{"formula": "B2 ScMg", "sg": "Pm-3m", "case": "(110) surface", "xc": "r²SCAN", "work function Φ [eV]": 3.9}
{"formula": "Ta2Ru2SiGe", "sg": "#6", "xc": "r²SCAN", "computed bandgap energy [eV]": 0.0}
{"formula": "Mg2Pd3In5", "sg": "#36", "xc": "r²SCAN", "ρλ product along the least favorable axis [×10⁻¹⁶ Ω m²]": 25.8}
{"formula": "SrCaSn2Te4", "sg": "P2/m", "xc": "r²SCAN+rVV10", "elastic constant C44 [GPa]": 38.3, "elastic constant C55 [GPa]": 38.6, "elastic constant C66 [GPa]": 26.2, "elastic constant C15 [GPa]": -16.4, "elastic constant C25 [GPa]": 16.4, "elastic constant C35 [GPa]": 0.1}